{"compound": "(010)-oriented orthorhombic Ca-Co-Rh-Sn compound Ca2CoRhSn4 surface", "space_group": "Amm2, #38", "system": "top layer Ca2CoRhSn4, then Ca2CoRhSn4", "method": "DFT (r2SCAN)", "vacuum work function [eV]": 3.9}
{"compound": "MoZn2", "space_group": "P63/mmc", "method": "DFT (r2SCAN)", "cell volume per atom [Å³/atom]": 14}
{"compound": "monoclinic silver platinum aluminum oxide (AgPtAl2O4)", "space_group": "P2/m, #10", "method": "DFT (r2SCAN)", "principal plasma energy ratio ħω_p,mid/ħω_p,max": 0.84, "solar absorption efficiency of a flat surface [%]": 67, "light transmittance τv of a layer of thickness 10 nm under daylight illumination [%]": 78, "−ε′/ε″ (633 nm)": 0.00, "reflectance (633 nm) [%]": 33, "reflectivity difference ΔR between polarisations at λ = 633 nm [points]": 47}
{"compound": "rhombohedral silver bismuth sulfide (AgBiS2)", "space_group": "R-3m, #166", "method": "HSE06 + SOC", "σ/τ (undoped, 600 K) [×10¹⁸ per Ω m s]": 0.021, "σ/τ (undoped, 900 K) [×10¹⁸ per Ω m s]": 0.34}
{"compound": "rhombohedral La-Rh-Cd compound La2Rh3Cd", "space_group": "R-3m, #166", "system": "cell parameters taken from La2Rh3Zn", "method": "PET-MAD-S 1.6 (machine-learned potential)", "elastic constant C44 [GPa]": 44.97, "Hill-averaged Poisson ratio": 0.352, "speed of sound (longitudinal, polycrystalline) [km/s]": 4.482, "shear sound speed (polycrystalline) [km/s]": 2.140, "Debye characteristic temperature from elastic data [K]": 269.0}
{"compound": "rhombohedral strontium magnesium chloride (SrMg3Cl8)", "space_group": "R-3m, #166", "method": "r2SCAN+rVV10", "effective mass of holes in the a–b plane [mₑ]": 2.3, "hole mass parallel to the c-axis [mₑ]": 5.9}
{"compound": "orthorhombic barium calcium zinc telluride (BaCaZnTe3)", "space_group": "Cmcm, #63", "system": "conduction electrons", "method": "r2SCAN + SOC", "maximum power factor divided by relaxation time at room temperature with a Seebeck coefficient magnitude of at least 100 μV/K [×10¹⁰ W/(m K² s)]": 3.4, "maximum power factor divided by relaxation time at 600 K with a Seebeck coefficient magnitude of at least 100 μV/K [×10¹⁰ W/(m K² s)]": 11}
{"compound": "tetragonal calcium vanadium nickel arsenide (CaVNiAs2)", "space_group": "I-4m2, #119", "method": "MACE-MPA-0 (machine-learned potential)", "bulk modulus B0 [GPa]": 58}
{"compound": "tetragonal Nb-Au compound Nb3Au2", "space_group": "I4/mmm, #139", "system": "[100] axis strained uniaxially by -1.5%", "method": "DFT (r2SCAN)", "electronic density of states near the Fermi level (within about 0.2 eV) [states/eV per atom]": 0.654, "strain-induced change in total energy [meV/atom]": 1.915, "uniaxial stress σ (positive in tension) [GPa]": -2.105}
{"compound": "monoclinic O14P5Y", "space_group": "C2/c, #15", "system": "nitrogen-for-oxygen substitution (N_O), 8f lattice site located at 0.24, 0.24, 0.64", "method": "r2SCAN with HSE06 band edges", "remark": "further charges may be stable", "photoluminescence linewidth at room temperature for recombination of a conduction-band electron with the defect in charge state 0 [eV]": 0.82}
{"compound": "Ba2Ca3Rh2", "space_group": "C2/m", "method": "DFT (r2SCAN)", "N_5d(EF) of Ba in states/(eV·Ba atom)": 0.64, "N_3d(EF) of Ca in states/(eV·Ca atom)": 0.31, "N_4d(EF) of Rh in states/(eV·Rh atom)": 0.23}
{"compound": "hexagonal Ge2Nb3SiV3", "space_group": "P-62m, #189", "method": "PBEsol+DMFT", "maximum long-time d-shell magnetic moment in the paramagnetic phase [Bohr magnetons]": 0.601, "largest equal-time local magnetic moment of any d shell [Bohr magnetons]": 1.948, "quasi-particle mass in units of the bare band mass": 1.455}
{"compound": "orthorhombic CuGaSeTe", "space_group": "I212121, #24", "system": "conduction electrons", "method": "HSE06 + SOC", "maximum power factor divided by relaxation time at room temperature with a Seebeck coefficient magnitude of at least 100 μV/K [×10¹⁰ W/(m K² s)]": 1.3, "maximum power factor divided by relaxation time at 600 K with a Seebeck coefficient magnitude of at least 100 μV/K [×10¹⁰ W/(m K² s)]": 7.6, "maximum power factor divided by relaxation time at 900 K with a Seebeck coefficient magnitude of at least 100 μV/K [×10¹⁰ W/(m K² s)]": 25}
{"compound": "rhombohedral francium potassium vanadium fluoride (Fr2KV3F12)", "space_group": "R-3, #148", "method": "r2SCAN+U", "Bader volume averaged over Fr sites [Å^3]": 41.5, "Bader volume averaged over K sites [Å^3]": 19.1, "Bader volume averaged over V sites [Å^3]": 7.8, "Bader volume averaged over F sites [Å^3]": 15.5}
{"compound": "orthorhombic yttrium rhodium germanide (Y2Rh3Ge5)", "space_group": "Ibam, #72", "system": "(010)-oriented surface, top layer Ge, then Rh", "method": "DFT (r2SCAN)", "vacuum work function [eV]": 4.1}
{"compound": "monoclinic Sr-Pd-Bi compound Sr2Pd3Bi2", "space_group": "C2/m, #12", "method": "r2SCAN+rVV10", "unscreened Drude plasma energy [eV]": 3.63, "minimum unscreened plasma energy over polarizations [eV]": 2.26, "lowest plasmon frequency [eV]": 11.25, "−ε′/ε″ (633 nm)": 0.04, "percentage of solar radiation absorbed by an opaque slab [%]": 48, "luminous transmittance of a 10 nm thick film [%]": 34}